orthorhombic Ni2SbPO8 (#44) | DFT (PBEsol) | volume of the unit cell (Z = 2) 225.1 Å³
rhombohedral RbCsF2 (#166) | r2SCAN meta-GGA | unit cell volume (hexagonal axes, 12 atoms) 296.2 Å³
triclinic MoOI2Cl2 (#1) | r²SCAN+rVV10 | unit-cell volume (Z = 1) 160.0 Å³
Cu2HgSnTe4 (I-42m) | DFT-LDA | unit cell volume 465.0 Å³ | number of formula units Z 2
rock-salt CaSe | PET-OMat-S (machine-learned potential) | volume of the unit cell (8 atoms) 212.6 Å³ | volume per atom 26.57 Å³
hexagonal Rb2Si3O7 (#194) | r2SCAN meta-GGA | unit-cell volume (Z = 2) 306.0 Å³
CaHf2SnO6 (R-3) | DFT (PBE) | unit cell volume (hexagonal axes, 60 atoms) 1029 Å³ | volume per atom 17.15 Å³
orthorhombic La2MgNa (#25) | DFT (PBEsol) | conventional cell volume 123.7 Å³ | number of formula units Z 1